Computed values

distorted-rutile niobium dioxide (space group I4_1/a), H_i, at the chemical potential limit most favorable to the defect by r²SCAN with HSE06 band edges (remark: further charges may be stable; The perfect crystal gains by a distortion that a defect or a carrier set off in another calculation, so it is probably unstable at 0 K, and these numbers are for the undistorted form) → defect formation enthalpy with the Fermi energy at midgap 1.30 eV
Sc4SeS5 (space group C2/m), S on Se's site, in the growth that favours it most by r²SCAN with HSE06 band edges → defect formation enthalpy with the Fermi energy at midgap -0.04 eV
Cu2MoSe4 (space group P-42m), Ta on Mo's site, in the growth that favours it most by r²SCAN+rVV10 with HSE06 band edges → defect formation enthalpy with the Fermi energy at midgap 0.40 eV
K4GeSe4 (space group P-43n), As_Se, most favourable growth environment for this defect, position 24i, (x, y, z) = (0.1, 0.35, 0.61) by r²SCAN+rVV10 with HSE06 band edges → defect formation enthalpy with the Fermi energy at midgap 1.18 eV
Ga2TeS4 (space group I4/m), F_S, at the chemical potential limit most favorable to the defect by r²SCAN+rVV10 with HSE06 band edges (remark: further charges may be stable) → defect formation enthalpy with the Fermi energy at midgap 1.71 eV
Ag2BiSbSe4 (space group Imma), Te_Sb, at the chemical potential limit most favorable to the defect by r²SCAN with HSE06 band edges (remark: further charges may be stable) → defect formation enthalpy with the Fermi energy at midgap 0.38 eV
Mg2TeSe (space group P3m1), F_Se, at the chemical potential limit most favorable to the defect by r²SCAN+rVV10 with HSE06 band edges → defect formation enthalpy with the Fermi energy at midgap 1.11 eV
alpha-magnesium sesquicarbide, H_i, at the chemical potential limit most favorable to the defect by r²SCAN with HSE06 band edges → defect formation enthalpy with the Fermi energy at midgap 1.51 eV